Calculated properties

crystal, symmetry, theory, mean electron effective mass [electron masses]
β-CeZnPO, -, r2SCAN meta-GGA, 3.60
Sr4As2O, "I4/mmm, tetragonal", r²SCAN+rVV10, 0.31